DFT results

- BiBO₃(001) (space group P2₁/c), 7.9 Å film: PBEsol E_vac − E_VBM 5.76 eV
- InGaBr₄(010) (space group P2/c), top layer In, then 2 Br and 4 Br, from the bulk band edges: r2SCAN+rVV10 E_vac − E_VBM 5.87 eV
- YSc₅N₆(111) (space group C2/m), top layer Sc₂N₂, then Sc₂N₂, from the bulk band edges: r²SCAN E_vac − E_VBM 3.86 eV
- A-type Y₂O₃(0001), top layer O, then Y, from the bulk band edges: HSE06 E_vac − E_VBM 7.13 eV
- MgZnMnF₆(101̄1) (space group P3̄1c), top layer F, then F and Zn, from the bulk band edges: HSE06 E_vac − E_VBM 7.41 eV
- clinopyroxene ZnSiO₃(110) (space group C2/c), top layer O, then Zn, from the bulk band edges: HSE06 E_vac − E_VBM 9.23 eV
- anti-K2NiF4-type K₄OBr₂(001), top layer K, then Br, from the bulk band edges: r2SCAN+rVV10 E_vac − E_VBM 2.58 eV
- ScSnSbO₆(110) (space group P4₂nm): r²SCAN E_vac − E_VBM 7.61 eV
- SbAsTe₃(001) (space group C2/m), top layer As, then Te, from the bulk band edges: r2SCAN+rVV10 E_vac − E_VBM 4.69 eV
- Ga₃Al₂P₅(100) (space group C2), 8.6 Å film: PBEsol E_vac − E_VBM 4.94 eV
- K₂ThAu₂Te₄(100) (space group C2/m), 8.1 Å film: PBEsol E_vac − E_VBM 4.36 eV
- SiPN3 (space group P21), (10-1) surface: r²SCAN E_vac − E_VBM 7.04 eV